Simulation summary

| compound | symmetry | functional | result |
|---|---|---|---|
| moganite (SiO2) | C2/c, no. 15 | non-SCC DFTB (tight binding) | cell volume (Z = 12) 451.7 Å³ |
| TaW2GeC | Cmcm, no. 63 | r2SCAN | cell volume 275.6 Å³; number of formula units Z 4 |
| AuSnF8 | Cc, no. 9 | r2SCAN | cell volume (40 atoms) 559.6 Å³; volume per atom 13.99 Å³ |
| Hf3Sn | P63/mmc | HSE06 | cell volume 173.0 Å³; number of formula units Z 2; volume per atom 21.62 Å³ |
| BaCu2As2 | C2/m, no. 12 | PET-OMat-S (machine-learned potential) | cell volume (10 atoms) 210.1 Å³; volume per atom 21.01 Å³ |
| Zr3Ti2Ga3 | P63/mcm, no. 193 | r2SCAN | cell volume (Z = 2) 298.9 Å³ |
| cubic PbHfO3 | Pm-3m, no. 221 | r2SCAN | cell volume (5 atoms) 69.86 Å³ |
| NaLiSb2Se4 | Imma, no. 74 | r2SCAN+rVV10 | cell volume 772.8 Å³; number of formula units Z 4 |
| In3Al | P4/mmm, no. 123 | r2SCAN | cell volume (4 atoms) 95.35 Å³; volume per atom 23.84 Å³ |
| Ti4SiC2S | Amm2, no. 38 | PBEsol | cell volume 197.9 Å³; number of atoms in the cell 16 |
| Pd2ZnIn | Fm-3m, no. 225 | r2SCAN+D3(BJ) | cell volume 247.5 Å³; number of atoms in the cell 16 |
| Y3Sc2InN6 | Cm, no. 8 | MACE-MPA-0 (machine-learned potential) | cell volume 320.9 Å³; number of atoms in the cell 24 |
| Ga3AsSb2 | I-4m2 | PBEsol | cell volume (12 atoms) 317.9 Å³; volume per atom 26.49 Å³ |
| Ti2N2O | Cmc21, no. 36 | AM05 | cell volume (Z = 4) 326.6 Å³ |
| V3PtN | Pm-3m, no. 221 | r2SCAN | cell volume 61.20 Å³; number of atoms in the cell 5 |
| Ba2SbPO6 | Fm-3m | MACE-MPA-0 (machine-learned potential) | cell volume 553.6 Å³; number of formula units Z 4 |